First-principles data

- W8Al3B (space group P422): DFT-PBEsol volume of the unit cell 172.2 Å³, number of formula units Z 1
- CuInSn2SiN4 (space group P21/c): r²SCAN+rVV10 unit cell volume 509.8 Å³, number of atoms in the cell 36, volume per atom 14.16 Å³